{"compound": "trigonal SnTeS4", "space_group": "P-3m1, trigonal", "method": "derived from the RPA on formation and cohesion (on PBEsol's orbitals)", "RPA formation energy per S atom [eV]": -0.29}
{"compound": "tetragonal BeZn3S4", "space_group": "I-42m, tetragonal", "method": "derived from the RPA on formation and cohesion (on PBEsol's orbitals)", "RPA formation energy per S atom [eV]": -2.11}